Simulation summary

GGA-PBEsol run on Hf2CoIr2NiAl2 in P-4m2 (remark: other calculations of this phase find no net moment) finished: total spin moment = 1.08 μB/formula unit
r2SCAN+rVV10 run on RbKS2 in P-62m finished: total spin moment = 0.00 μB/formula unit